First-principles data

Zn2CuCa2Sb3 (P63/mmc) by r2SCAN+rVV10 -> reflectance (450 nm) 49 %, reflectance (550 nm) 52 %, reflectance (633 nm) 46 %, reflectance (650 nm) 45 %
Ni9Mn2Zr (P4/mmm) by r²SCAN -> reflectance (450 nm) 58 %, reflectance (550 nm) 61 %, reflectance (633 nm) 59 %, reflectance (650 nm) 57 %
RhV (P4/mmm) by r²SCAN -> reflectance (450 nm) 65 %, reflectance (550 nm) 68 %, reflectance (633 nm) 66 %, reflectance (650 nm) 65 %
Al2Zn15Sc2 (R-3m) by r²SCAN -> reflectance (450 nm) 68 %, reflectance (550 nm) 62 %, reflectance (633 nm) 61 %, reflectance (650 nm) 61 %
NbMnRuAl (F-43m) by r²SCAN -> reflectance (450 nm) 46 %, reflectance (550 nm) 53 %, reflectance (633 nm) 51 %, reflectance (650 nm) 51 %
Zn4Pt2Ca (P42/mnm) by r²SCAN -> reflectance (450 nm) 48 %, reflectance (550 nm) 59 %, reflectance (633 nm) 63 %, reflectance (650 nm) 62 %
Al2CuNi3Zr2 (P3m1) by r²SCAN -> reflectance (450 nm) 50 %, reflectance (550 nm) 47 %, reflectance (633 nm) 44 %, reflectance (650 nm) 44 %
Ba2Mg3Zn6 (Cmmm) by r²SCAN -> reflectance (450 nm) 62 %, reflectance (550 nm) 65 %, reflectance (633 nm) 67 %, reflectance (650 nm) 67 %